r²SCAN predicts that the (100) HgRb₂GeSe₄ surface in I4̄, no. 82 (d_slab = 11.6 Å) has a calculated band gap E_g of 1.70 eV.